Calculated properties

crystal, space group, method, result
Ba2MgAu, "P4/mmm, #123", PBEsol, unit cell volume 137.5 Å³; number of atoms in the cell 4
Ag4ClI3, P3m1, PET-MAD-S 1.6+D3(BJ) (machine-learned potential), unit cell volume (8 atoms) 240.6 Å³
Nb5Ti, "C2/m, #12", HSE06, unit cell volume (Z = 2) 212.6 Å³
zirconium monosilicide (ZrSi), "Immm, #71", r2SCAN, unit cell volume 1650 Å³; number of formula units Z 46
SmCo4Sn6, I-42m, r²SCAN+rVV10, unit cell volume (22 atoms) 411.6 Å³
CsLuS2, "P63/mmc, #194", MACE-MPA-0 (machine-learned potential), unit cell volume 225.0 Å³; number of formula units Z 2; volume per atom 28.13 Å³
Zr2VFe3, "P63/mmc, #194", r2SCAN, unit cell volume 184.4 Å³; number of atoms in the cell 12
HfTiNiSi2, "I-4m2, #119", PBEsol, unit cell volume (10 atoms) 149.9 Å³
PbCd3SeTe3, "R3m, #160", PBEsol, "unit cell volume (hexagonal axes, 24 atoms) 851.5 Å³"
rutile-type iridium dioxide, -, PBEsol, unit cell volume (6 atoms) 63.65 Å³; volume per atom 10.61 Å³
Ge3WN6, Cm, r2SCAN, unit cell volume 217.0 Å³; number of atoms in the cell 20
GaAl2BP4, "Pm, #6", PBE, unit cell volume 294.0 Å³; number of atoms in the cell 16
ZrWN2, "P-6m2, #187", PBE, unit cell volume 45.06 Å³; number of atoms in the cell 4; volume per atom 11.26 Å³
ZrHf2W, "P4/mmm, #123", PET-OMat-S (machine-learned potential), unit cell volume 83.45 Å³; number of atoms in the cell 4
NbTaSi3C5, "P3m1, #156", PBEsol, unit cell volume 117.5 Å³; number of atoms in the cell 10; volume per atom 11.75 Å³
LiNO2, Imm2, PBEsol+D3, unit cell volume 78.58 Å³; number of formula units Z 2; volume per atom 9.823 Å³
epsilon-Ti2N, P42/mnm, LDA, unit cell volume (6 atoms) 70.77 Å³; volume per atom 11.80 Å³
CaLaPtZn, "Amm2, #38", r2SCAN, unit cell volume 202.7 Å³; number of formula units Z 2; volume per atom 25.34 Å³
RbBiRu2O6, "P4/mmm, #123", vdW-DF2, unit cell volume 136.1 Å³; number of atoms in the cell 10
cobalt monosulfide (CoS), "F-43m, #216", r²SCANh, unit cell volume (8 atoms) 149.3 Å³
BeCdSn2Bi4, I-4, r2SCAN, unit cell volume 550.8 Å³; number of atoms in the cell 16
In2GaN3, "P3m1, #156", PET-OMAD-S (machine-learned potential), unit cell volume (Z = 1) 84.84 Å³; volume per atom 14.14 Å³
Sc2Ge2Se5, "P-3m1, #164", LDA, unit cell volume (Z = 1) 197.7 Å³
ruthenium oxide (RuO2), "P42/mnm, #136", MACE-MPA-0 (machine-learned potential), unit cell volume (Z = 2) 65.84 Å³